Simulation summary

Formula & Space group & System & Theory & Sommerfeld coefficient γ [mJ/(mol K²)] \\
\hline
B19 TiPd & Pmma & - & PBEsol+DMFT & 7.024 \\
Co2Ni3Cu2 (100) surface & I4mm & 3.7 Å thin film & PBEsol+DMFT & 196.00 \\